Computed values

LDA gives triclinic C$_{6}$H$_{28}$N$_{6}$S$_{6}$Si$_{2}$ (P$\bar{1}$, no. 2) (remark: doubtful: the cell isn't fully relaxed) a unit cell volume of 898.6 Å³, a number of formula units Z of 2 and a volume per atom of 9.360 Å³.

WC gives L10 AuPd a unit cell volume of 31.86 Å³, a number of atoms in the cell of 2 and a volume per atom of 15.93 Å³.

r²SCAN predicts that BaSr3Mg2S4Br4 (Amm2) has a cell volume V of 774.7 Å³ and a number of atoms in the cell of 28.

r²SCAN predicts that Ca2ZrSnO6 (R3) has a unit cell volume (hexagonal axes, 30 atoms) of 388.5 Å³.

r2SCAN+rVV10 gives rhombohedral Cd$_{2}$LaCsS$_{4}$ (R$\bar{3}$m, no. 166) a conventional cell volume (hexagonal axes) of 687.4 Å³ and a number of atoms in the cell of 24.

r²SCAN gives hexagonal InMgHo (P$\bar{6}$2m, no. 189) a unit-cell volume of 224.2 Å³ and a number of formula units Z of 3.

r²SCAN predicts that Rh6PdCu (C2/m) has a volume of the conventional unit cell of 654.3 Å³ and a number of atoms in the cell of 48.

PBE+D3 predicts that tetragonal K$_{2}$ClBr (P4/mmm, no. 123) has a cell volume V of 140.4 Å³, a number of formula units Z of 1 and a volume per atom of 35.10 Å³.

PET-MAD-S 1.6 (machine-learned potential) predicts that trigonal PbLi$_{2}$F$_{6}$ (P$\bar{3}$1m, no. 162) has a cell volume V (9 atoms) of 101.7 Å³ and a volume per atom of 11.30 Å³.

r2SCAN+U predicts that trigonal CsUAs$_{2}$O$_{8}$ (P$\bar{3}$m1, no. 164) has a unit cell volume of 245.6 Å³ and a number of atoms in the cell of 12.

GGA-PBE gives trigonal AlIn$_{2}$N$_{3}$ (P3m1, no. 156) a cell volume V (6 atoms) of 86.90 Å³ and a volume per atom of 14.48 Å³.

r²SCAN predicts that PdPtAu (P4/nmm) has a conventional cell volume of 95.40 Å³, a number of formula units Z of 2 and a volume per atom of 15.90 Å³.